Calculated properties

According to PBEsol, HgCdS2 (space group P-4m2) has a lowest optical phonon at the zone centre (negative if imaginary) of 34.00 cm⁻¹.
At the PBEsol level, AlWC2 (space group P-6m2) shows a lowest optical phonon at the zone centre (negative if imaginary) of 223.5 cm⁻¹, a resistivity from phonons at 300 K (in the basal plane) of 8.581 μΩ cm, a resistivity from phonons at 300 K (along c) of 8.004 μΩ cm and an electrons' mean free path at 300 K of 16.53 nm.
According to r2SCAN+D4, ZrNF (space group R-3m) has a net moment of 0.00 μB/atom.
According to PET-OMAD-S (machine-learned potential), TiMo2Al (space group P4/mmm) has a lowest optical phonon at the zone centre (negative if imaginary) of 152.2 cm⁻¹.
At the SCAN level, a Ti-for-Hf substitution (TiHf) in Zr2HfS6 (space group P-3m1) (1 in 4) (remark: doubtful: it includes the strain energy of another functional's geometry) shows a substitution energy of 1.05 eV.
According to HSE06, Cs2TlI3 (space group P-3m1) has a computed band gap of 3.83 eV.
According to PBE, InNaPo2 (space group I-42d) has a density of 5.34 g/cm³ and a cohesive energy of 2.46 eV/atom.
According to PBEsol+DMFT at 600 K with a fixed double counting, Ti2HgOTe2 (space group P4/mmm) (double counting: fixed, kelvin: 600) has a magnetic ions' share of the states at the poorer edge of the gap by DMFT, taken as 0 if there is no gap or a wide band sets it of 0.0 %.
According to r2SCAN+rVV10, CuBa2NaO4 (space group I4/mmm) has a density of 5.60 g/cm³, an energy above competing phases of -25 meV/atom and a cohesive energy of 4.71 eV/atom.
At the PET-OMAD-S (machine-learned potential) level, Al4SbAs3 (space group I-42m) shows a lowest optical phonon at the zone centre (negative if imaginary) of 81.56 cm⁻¹, a mean lattice thermal conductivity at 300 K of 36.09 W/(m K), a lattice thermal conductivity across the c axis at 300 K of 37.09 W/(m K), a lattice thermal conductivity along the c axis at 300 K of 34.09 W/(m K) and a mean lattice thermal conductivity at 300 K with a single isotope of each element of 36.48 W/(m K).
At the r2SCAN+U level, MnK2O3 (space group Imma) shows a largest atomic moment of 2.59 μB, a magnetisation of 0.00 T and a lead of parallel spins over the best other order of -82 meV per magnetic atom.
According to Boltzmann equation in r2SCAN, maleevite (BaSi2B2O8) (temperature: 300) has a mean lattice thermal conductivity at 300 K by the Boltzmann equation in r2SCAN of 4.48 W/(m K), a lattice thermal conductivity in r2SCAN at 300 K in the worst direction of 3.73 W/(m K), a ratio of the lattice thermal conductivity in r2SCAN at 300 K in the best direction to that in the worst of 1.6, a mean width of the phonons, as a share of their frequency, in r2SCAN at 300 K of 1.2 % and a share of the lattice thermal conductivity that is tunnelling between modes at 300 K by the Boltzmann equation in r2SCAN of 12 %.
At the r2SCAN level, ZnFeCaAs2 (space group P2_1/c) shows a net moment of 0.00 μB/atom.
According to r2SCAN+rVV10, PbSrO3 (space group R3c) has a density of 7.73 g/cm³ and a cohesive energy of 4.70 eV/atom. Experiment gives PbSrO3 (perovskite, Pnma) a density of 7.828 g/cm³ (from unit-cell volume).
At the PET-OMAD-S (machine-learned potential) level, Nb2CAs MAX phase (space group P63/mmc) shows an elastic constant C44 of 162.4 GPa, a Poisson's ratio (Hill average) of 0.260, a longitudinal speed of sound in a polycrystal of 6.703 km/s, a transverse speed of sound in a polycrystal of 3.816 km/s and an elastic Debye temperature of 523.2 K. Measurements on Nb2CAs (P63/mmc) find a Debye temperature of 520 K (211 MAX phase, calorimetric).
At the r2SCAN level, Ta2O3I4 (space group I4_132) shows a net moment of 0.00 μB/atom.
According to r2SCAN, Cu3Mn2Cl10 (space group C2/m) has a largest atomic moment of 4.17 μB, a magnetisation of 0.26 T and a size of the spin polarisation at Fermi level of 100 %.
According to r2SCAN, PdMnF5 (space group P-1) has a largest atomic moment of 3.31 μB, a magnetisation of 0.49 T and a lead of parallel spins over the best other order of 4 meV per magnetic atom.
According to r2SCAN, Mo2NaO6 (space group Cmcm) has a volume of 12.6 Å³/atom.
At the r2SCAN level, BAsO3 (space group R3c) shows a static permittivity of 7.7.
At the HSE06 level, BiSbTeS2 (space group R3m) shows a computed least direct gap of 1.13 eV.
At the LDA level, alpha-CsCl (space group Pm-3m) shows a computed band gap of 4.99 eV. Experimentally, it has a band gap of 8.3 eV.
At the VASP (PBEsol with hybrid band edges) level, CuGaS2 grown in a hydrogen ambient (10^−1.5 bar, 675 °C, anion share 1, Cu share 1) with Be at a doping level of 10^18.5 cm⁻³ and given a post-growth anneal at 375 °C (remark: hydrogen from H2 or its compound with the anion, whichever gives it the lower chemical potential) shows a log10 of the holes per cm³ of 16.71, a log10 of the compensating charge per cm³ of 18.81 and a supersaturation of -0.316 eV.
At the r2SCAN level, TiO2 (space group Cm) shows an energy of formation of -3.22 eV/atom. When TiO2 (phase not stated) is measured, the formation enthalpy is -3.246 eV/atom (298.15 K).